Computed values

Task: estimate the GGA-PBEsol result for AsLi2Se4Tl (I-42m).
Answer: volume of the conventional unit cell (16 atoms) 388.7 Å³ and volume per atom 24.30 Å³

Task: estimate the r2SCAN+rVV10 result for As2GeHf (Cmc21).
Answer: unit cell volume (Z = 4) 335.4 Å³